At the a learned potential, quasi-harmonic to first order, at constant pressure, on a structure that the potential relaxed and DFT didn't level, Ba2CoTeO6 [Fm-3m] shows a heat capacity at constant pressure at 300 K by a learned potential of 204 J/(mol K). At the PET-OMAD-S (machine-learned potential) level, antiperovskite Ca₃NGe shows a lowest optical phonon frequency at Γ (imaginary shown as negative) of 116.4 cm^-1, a coefficient of linear expansion at 300 K averaged over the three principal axes of 12.55 ppm/°C, a heat-capacity-weighted average of the mode Grüneisen parameters at 300 K of 1.249, a heat capacity at 300 K under constant pressure of 115.55 J/(mol K) and a S at 298.15 K of 157.10 J/(mol K).